Ca2V3O8 [C2/m] | r2SCAN+U (remark: the magnetic order is undecided) | net magnetic moment μ 0.23 μB/atom
TaSn₇Ag₁₆Te₁₆Se₈ [Pm] | r2SCAN+rVV10 (remark: the magnetic order is undecided) | largest atomic magnetic moment 0.21 μB | magnetization 0.00 T | Fermi-level spin polarization magnitude 0.00 % | energy of the lowest non-ferromagnetic order relative to the ferromagnetic state -3 meV per magnetic atom